PET-OMat-S (machine-learned potential) predicts that CaC2N2Se2 [C2/c] has a unit cell volume of 550.1 Å³ and a number of formula units Z of 4.

r²SCAN+rVV10 predicts that SrBi₃ [#221] has a cell volume V (Z = 1) of 126.4 Å³.

r2SCAN meta-GGA gives zinc-blende AlP [F-43m] a volume of the conventional unit cell of 163.9 Å³, a number of formula units Z of 4 and a volume per atom of 20.49 Å³.

HSE06 hybrid DFT predicts that Nb₄RuAlC₂ [#187] has a cell volume (8 atoms) of 111.9 Å³.

r²SCAN+D3(BJ) gives LuSbBr₆ [#5] a volume of the conventional unit cell of 539.2 Å³, a number of formula units Z of 2 and a volume per atom of 33.70 Å³.

HSE06 hybrid DFT gives MnWP₂ [#194] (remark: doubtful) a unit cell volume of 127.0 Å³ and a number of formula units Z of 2.

HSE06 hybrid DFT predicts that ordered Mg₀.₂₅Zn₀.₇₅S [#160] has a cell volume (hexagonal axes) of 493.9 Å³ and a number of atoms in the cell of 24.

DFT-LDA predicts that AlGa₃P₂As₂ [#6] has a unit cell volume (8 atoms) of 169.3 Å³.

r2SCAN meta-GGA predicts that Cd₂HgSTe₂ [#119] has a unit-cell volume of 381.0 Å³ and a number of atoms in the cell of 12.

DFT (PBE) gives SrCaTi₂O₆ [#121] a volume of the conventional unit cell (20 atoms) of 237.0 Å³ and a volume per atom of 11.85 Å³.

r2SCAN meta-GGA predicts that YGaCu₂Te₄ [#10] has a volume of the unit cell (Z = 1) of 218.5 Å³.

r2SCAN meta-GGA predicts that ordered Ba₀.₅Ca₀.₅F₂ [#166] has a unit cell volume (hexagonal axes) of 298.1 Å³ and a number of atoms in the cell of 18.